Task: estimate the DFT-r2SCAN result for Ti$_{3}$B$_{2}$ (100) (P4/mbm) (Ti termination above B).
Answer: Ti surface-atom displacement along the outward normal, referenced to the slab center -0.13 Å

Task: estimate the r2SCAN+rVV10 result for BiSbO$_{3}$ (010) (Pnnm) (Bi termination above O).
Answer: Bi surface-atom displacement along the outward normal, referenced to the slab center 0.03 Å

Q: What does DFT-r2SCAN give for the (101) surface of BaCaSn (Pnma) (ending in BaSn over Ba)?
A: The Sn surface-atom displacement along the outward normal, referenced to the slab center is -0.26 Å and the Ba surface-atom displacement along the outward normal, referenced to the slab center is 0.16 Å.

Task: estimate the r2SCAN+rVV10 result for lanthanum tritelluride (010) (Cmcm) (2 Te termination above La).
Answer: Te surface-atom displacement along the outward normal, referenced to the slab center 0.00 Å

Task: estimate the DFT-r2SCAN result for LaPtGa (100) (Pnma) (La termination above Ga).
Answer: La surface-atom displacement along the outward normal, referenced to the slab center -0.21 Å

Task: estimate the DFT-r2SCAN result for PbZrO$_{4}$ (001) (I4$_{1}$/a) (2 O termination above PbZr).
Answer: O surface-atom displacement along the outward normal, referenced to the slab center -0.02 Å

Q: What does r2SCAN+rVV10 give for Rb$_{2}$LiDyBr$_{6}$ (100) (Fm$\bar{3}$m) (half a layer of Rb$_{2}$Br$_{2}$ termination above LiDyBr$_{4}$)?
A: The Rb surface-atom displacement along the outward normal, referenced to the slab center is -0.50 Å and the Br surface-atom displacement along the outward normal, referenced to the slab center is 0.12 Å.

Task: estimate the DFT-r2SCAN result for YCo$_{2}$B$_{2}$ (001) (I4/mmm) (half a layer of Y termination above B).
Answer: Y surface-atom displacement along the outward normal, referenced to the slab center -0.31 Å

Task: estimate the DFT-r2SCAN result for W$_{3}$NiB$_{3}$ (001) (Cmcm) (half a layer of Ni termination above WB).
Answer: Ni surface-atom displacement along the outward normal, referenced to the slab center -0.12 Å

Q: What does DFT-r2SCAN give for EuRu$_{2}$Ge$_{2}$ (101) (I4/mmm) (half a layer of Eu termination above Ru)?
A: The Eu surface-atom displacement along the outward normal, referenced to the slab center is -0.25 Å.

Q: What does r2SCAN+rVV10 give for BaSrMgSbP (100) (Cmc2$_{1}$) (BaSrMgSbP termination above BaSrMgSbP)?
A: The Ba surface-atom displacement along the outward normal, referenced to the slab center is 0.01 Å, the Sr surface-atom displacement along the outward normal, referenced to the slab center is -0.07 Å, the Mg surface-atom displacement along the outward normal, referenced to the slab center is -0.15 Å, the Sb surface-atom displacement along the outward normal, referenced to the slab center is 0.03 Å and the P surface-atom displacement along the outward normal, referenced to the slab center is -0.08 Å.

Q: What does DFT-r2SCAN give for wurtzite aluminium phosphide (11$\bar{2}$0) (P6$_{3}$mc) (AlP termination above AlP)?
A: The Al surface-atom displacement along the outward normal, referenced to the slab center is -0.44 Å and the P surface-atom displacement along the outward normal, referenced to the slab center is 0.15 Å.

Task: estimate the r2SCAN+rVV10 result for Hg$_{2}$CdS$_{3}$ (100) (Cmc2$_{1}$) (HgS termination above CdS).
Answer: S surface-atom displacement along the outward normal, referenced to the slab center 0.02 Å and Hg surface-atom displacement along the outward normal, referenced to the slab center -0.29 Å

Task: estimate the DFT-r2SCAN result for LaMgB$_{3}$O$_{7}$ (110) (Cmme) (half a layer of BO termination above O).
Answer: O surface-atom displacement along the outward normal, referenced to the slab center -0.96 Å and B surface-atom displacement along the outward normal, referenced to the slab center -0.09 Å

Q: What does DFT-r2SCAN give for Sr$_{2}$RhIrO$_{6}$ (310) (C2/m) (Sr termination above O)?
A: The Sr surface-atom displacement along the outward normal, referenced to the slab center is -0.03 Å.

Q: What does DFT-r2SCAN give for Tl$_{2}$PbCu(NO$_{2}$)$_{6}$ (010) (Fmmm) (half a layer of Tl$_{2}$O$_{4}$ termination above N)?
A: The Tl surface-atom displacement along the outward normal, referenced to the slab center is -0.34 Å and the O surface-atom displacement along the outward normal, referenced to the slab center is -0.05 Å.

Task: estimate the DFT-r2SCAN result for Mg$_{2}$Pd$_{3}$Cu (0001) (P$\bar{3}$m1) (half a layer of Pd termination above Mg).
Answer: Pd surface-atom displacement along the outward normal, referenced to the slab center -0.36 Å

Q: What does DFT-r2SCAN give for a (010) slab of ferruccite (sodium fluoborate) (Cmcm) (2 F termination above NaB)?
A: The F surface-atom displacement along the outward normal, referenced to the slab center is -0.03 Å.

Task: estimate the DFT-r2SCAN result for the (0001) surface of HfZr3N4 (R-3m) (ending in half a plane of Zr over N, Zr and N).
Answer: Zr surface-atom displacement along the outward normal, referenced to the slab center -0.25 Å

Task: estimate the DFT-r2SCAN result for Sr$_{6}$YGa(BO$_{3}$)$_{6}$ (3$\bar{2}$$\bar{1}$2) (R$\bar{3}$) (O termination above O and 2 O).
Answer: O surface-atom displacement along the outward normal, referenced to the slab center -1.52 Å

Q: What does DFT-r2SCAN give for the (001) surface of Ca2ZnSbN (P4/mmm) (ending in half a plane of ZnSb over Ca2N)?
A: The Zn surface-atom displacement along the outward normal, referenced to the slab center is -0.21 Å and the Sb surface-atom displacement along the outward normal, referenced to the slab center is 0.48 Å.

Task: estimate the DFT-r2SCAN result for NiTa$_{3}$S$_{6}$ (0001) (P6$_{3}$22) (half a layer of Ni termination above 3 S).
Answer: Ni surface-atom displacement along the outward normal, referenced to the slab center -0.48 Å

Q: What does DFT-r2SCAN give for NiIrCuGa (100) (F$\bar{4}$3m) (half a layer of CuGa termination above NiIr)?
A: The Cu surface-atom displacement along the outward normal, referenced to the slab center is -0.14 Å and the Ga surface-atom displacement along the outward normal, referenced to the slab center is -0.30 Å.

Task: estimate the DFT-r2SCAN result for CaCrTeO$_{6}$ (0001) (P$\bar{3}$1c) (half a layer of Ca termination above 3 O).
Answer: Ca surface-atom displacement along the outward normal, referenced to the slab center -0.54 Å

Q: What does r2SCAN+U give for the (11-20) surface of Ba3Cr2MoO9 (P63/mmc) (ending in 2 O over O)?
A: The O surface-atom displacement along the outward normal, referenced to the slab center is -0.20 Å.

Q: What does r2SCAN+rVV10 give for Ba$_{3}$MgO (110) (Pm$\bar{3}$m) (half a layer of Ba termination above BaMgO)?
A: The Ba surface-atom displacement along the outward normal, referenced to the slab center is -0.10 Å.

Q: What does DFT-r2SCAN give for Cu$_{2}$HgSiSeS$_{3}$ (010) (Cm) (Cu termination above S)?
A: The Cu surface-atom displacement along the outward normal, referenced to the slab center is -0.69 Å.

Q: What does DFT-r2SCAN give for the (10-1) surface of HfZrO4 (P21) (ending in 2 O over O)?
A: The O surface-atom displacement along the outward normal, referenced to the slab center is -0.04 Å.

Q: What does DFT-r2SCAN give for Sn$_{6}$SiO$_{8}$ (100) (F$\bar{4}$3m) (half a layer of Sn termination above 2 O)?
A: The Sn surface-atom displacement along the outward normal, referenced to the slab center is -0.15 Å.

Q: What does DFT-r2SCAN give for LiSrP$_{3}$O$_{9}$ (011) (P$\bar{1}$) (Li termination above half a layer of O, SrO and O)?
A: The Li surface-atom displacement along the outward normal, referenced to the slab center is -1.00 Å.

Task: estimate the DFT-r2SCAN result for rhombohedral vanadium trioxide (10$\bar{1}$1) (O termination above V, O and V).
Answer: O surface-atom displacement along the outward normal, referenced to the slab center 0.02 Å

Q: What does DFT-r2SCAN give for magnesium metavanadate (100) (Amm2) (half a layer of VO termination above 2 O)?
A: The O surface-atom displacement along the outward normal, referenced to the slab center is 0.40 Å and the V surface-atom displacement along the outward normal, referenced to the slab center is -1.16 Å.